First-principles data

manganese metasilicate (Pbcn, no. 60), (010)-oriented surface, MnO2 termination above Mn, from the bulk band edges / r2SCAN+U / VBM depth below vacuum: 6.01 eV
Nb3Rh (Pm-3n), at 600 K / r²SCAN / upper cut-off frequency enclosing 50% of the integrated spectral thermal conductivity κ(ω): 113 cm-1 / upper cut-off frequency enclosing 90% of the integrated spectral thermal conductivity κ(ω): 195 cm-1
RuNiTi4 (P4/mmm, no. 123) / r²SCAN / formation energy: -0.41 eV/atom
InAu8Ag3 (P2/m, no. 10) / r²SCAN / interband part of Im ε(ω) at a photon energy of 3 eV: 7.6 / interband part of Im ε(ω) at a photon energy of 5 eV: 4.3
Pd2NiSc5 (Pbam, no. 55) / r²SCAN / zz component of the Ni electric-field-gradient tensor in its principal axis system: 7.53 ×10²¹ V/m² / quadrupole asymmetry parameter for nickel: 0.35 / Ni quadrupolar coupling constant CQ (absolute value): 29.5 MHz / highest Ni NQR frequency: 15.0 MHz / zz component of the Pd electric-field-gradient tensor in its principal axis system: 7.64 ×10²¹ V/m² / quadrupole asymmetry parameter for palladium: 0.55
niobium diphosphide (C2/m, no. 12) / r2SCAN with spin–orbit coupling (remark: The undoped crystal's own electrons and holes change the coefficient by 10 μV/K or more up to 10²⁰ per cm³ at 300 K, up to 10²¹ at 600 K and up to 10²¹ at 900 K, and the second set's often at heavier doping and lower temperature too. Those values, of which some even have their sign reversed, hang on the overlap, and on giving electrons and holes the same relaxation time. r2SCAN can close a real gap. HSE06 gives these bands no gap) / relaxation-time-normalized conductivity at 300 K (undoped, third-highest principal value): 9.9 ×10¹⁸ per Ω m s / relaxation-time-normalized conductivity at 600 K (undoped, third-highest principal value): 12 ×10¹⁸ per Ω m s / relaxation-time-normalized conductivity at 900 K (undoped, third-highest principal value): 17 ×10¹⁸ per Ω m s
AlRuVTa (F-43m, no. 216) / r²SCAN / dNN(Ta–Ru): 2.69 Å / dNN(Ta–V): 2.69 Å / dNN(V–Al): 2.69 Å
Ag2CaSe2 (P-3m1, no. 164) / r²SCAN / G: 24.0 GPa / modulus of elasticity: 63.1 GPa / Poisson's ratio: 0.32 / density: 5.94 g/cc / incompressibility K: 57.0 GPa / A^U: 0.28